Simulation summary

With PBEsol+DMFT, we obtain for Y2FeAu in P4/mmm (-0.75% biaxial strain in the (001) plane) an electronic heat capacity coefficient γ of 12.832 mJ/(mol K²). With PBEsol+DMFT, we obtain for TaRuP in Pnma an electronic heat capacity coefficient γ of 1.653 mJ/(mol K²). Calculations on YCuW₂O₈ in No. 13 with r2SCAN yield a vibrational entropy (50 K) of 26 J/(mol K), a vibrational entropy (100 K) of 78 J/(mol K), a vibrational entropy (200 K) of 178 J/(mol K), a vibrational entropy (298 K) of 260 J/(mol K), a vibrational entropy (600 K) of 438 J/(mol K) and a vibrational entropy (1000 K) of 582 J/(mol K). With a learned potential, harmonic, on a structure that the potential relaxed and DFT didn't, we obtain for Sc2Co2GeSi in Pmc21 (element: Ge) a ratio of the lowest phonon gap's upper edge to its lower (1 if there is no gap) by a learned potential of 1.09, a zero-point energy by a learned potential of 42.4 meV per atom, a vibrational entropy at 298 K by a learned potential of 153.6 J/(mol K), a mean frequency of Ge's vibrations by a learned potential of 197 cm⁻¹ and a root-mean-square displacement of Ge along one axis at 298 K by a learned potential of 0.067 Å. Calculations on FeGa₂(PO₄)₃ in No. 5 with r2SCAN+U yield a vibrational entropy (50 K) of 34 J/(mol K), a vibrational entropy (100 K) of 95 J/(mol K), a vibrational entropy (200 K) of 216 J/(mol K), a vibrational entropy (298 K) of 317 J/(mol K), a vibrational entropy (600 K) of 556 J/(mol K) and a vibrational entropy (1000 K) of 763 J/(mol K). With PBEsol+DMFT, we obtain for Hf₂Ir₂Co₂GaAl in No. 115 ((001) plane strained biaxially by -1.6%) an electronic heat capacity coefficient γ of 34.936 mJ/(mol K²). Calculations on Ba3Rh2Zn in P21/c with r2SCAN yield an energy above hull of 14 meV/atom, a cohesive energy of 3.38 eV/atom, a states at Fermi level of 0.33 per eV per atom, an unenhanced Sommerfeld coefficient of 4.74 mJ/(mol K²) and a density of 6.04 g/cm³. Calculations on 1T-VS₂ (+1.2% uniaxial deformation along [112̄0]) with PBEsol+DMFT yield an electronic heat capacity coefficient γ of 10.704 mJ/(mol K²). Calculations on Mg₂Rh₅GeP₂ in No. 127 with r2SCAN yield an energy above hull of 54 meV/atom, a cohesive energy of 4.83 eV/atom, a states at Fermi level of 0.33 per eV per atom, an unenhanced Sommerfeld coefficient of 7.7 mJ/(mol K²) and a density of 8.05 g/cm³. Calculations on CaV(CO₃)₂ in No. 148 with r2SCAN+U yield an isochoric heat capacity (50 K) of 21 J/(mol K), an isochoric heat capacity (100 K) of 68 J/(mol K), an isochoric heat capacity (200 K) of 124 J/(mol K), an isochoric heat capacity (298 K) of 155 J/(mol K), an isochoric heat capacity (600 K) of 206 J/(mol K) and an isochoric heat capacity (1000 K) of 230 J/(mol K). Calculations on Ca₂CrO₄ in No. 139 (under +4.5% shear between [110] and [001]) with PBEsol+DMFT yield an electronic heat capacity coefficient γ of 36.750 mJ/(mol K²). With r2SCAN, we obtain for Mg₈PtSn₂ in No. 71 an energy above hull of 67 meV/atom, a cohesive energy of 2.65 eV/atom, a states at Fermi level of 0.28 per eV per atom, an unenhanced Sommerfeld coefficient of 7.4 mJ/(mol K²), a density of 4.42 g/cm³ and a formation energy with spin-orbit coupling of -0.296 eV/atom.